Computed values

HSE06 run on YInS₂ in R3m finished: theoretical band gap = 1.5 eV
MN15-L run on Ag₄S₃O₃ in P1, at 2.5 GPa finished: theoretical band gap = 0.3 eV
PBEsol run on HfZr₂Rh₂NiAl₃ in Amm2, (010) surface, 12.1 Å film finished: theoretical band gap = 0.0 eV
r2SCAN run on ScMg₃Ag₄ in P4/mmm finished: theoretical band gap = 0.0 eV
r2SCAN run on CaPd₂Al in P6₃/mmc finished: theoretical band gap = 0.0 eV
HSE06 run on NbW in Fd3̄m, -3% uniaxial strain along [001], other dimensions held finished: theoretical band gap = 0.0 eV
HSE06 run on TlHg₂TcCl₈ in P1̄ finished: theoretical band gap = 1.9 eV
HISS+SOC run on TiTaPd₂Si₂ in Amm2 finished: theoretical band gap = 0.0 eV
HSE06 run on Cs₂O (dicesium oxide) in P4₂/mnm finished: theoretical band gap = 1.1 eV; vs measured: Cs2O (R-3m): band gap 2.0 eV (approximate)
HSE12 run on Sc₂Se₂Te in Immm, +1.5% biaxial strain in the (100) plane, other dimensions held finished: theoretical band gap = 1.8 eV
r2SCAN+D3(BJ) run on ordered InPSTe₂.₅Se₀.₅ in P1, +1% uniaxial strain along [010] finished: theoretical band gap = 1.0 eV
r2SCAN run on InHfRuO₆ in P4₂nm finished: theoretical band gap = 0.8 eV
HSE06 run on CsLaGeS₄ in P2₁/m finished: theoretical band gap = 3.3 eV; vs measured: CsLaGeS4 (orthorhombic): band gap 3.6 eV (single crystal)
HSE06 run on Ni3Pd in I4/mmm finished: theoretical band gap = 0.0 eV
WC run on Co₂AuCu₂In in P3m1 finished: theoretical band gap = 0.0 eV
evGW0@r2SCAN run on ordered Na₀.₅Li₁.₅BF₅ in C2/m, +1% biaxial strain in the (001) plane, other dimensions held finished: theoretical band gap = 12.6 eV